{"compound": "orthorhombic KTlBr4", "space_group": "Pnna, No. 52", "method": "perturbation theory (r²SCAN)", "ε∞ (AMSET input)": 3.5}
{"compound": "cubic Sr3LuBi3", "space_group": "P213, No. 198", "system": "temperature: 600, bands: hse06, carriers: electrons, doping: 19", "method": "perturbation theory (r²SCAN)", "ε∞ (AMSET input)": 13.1}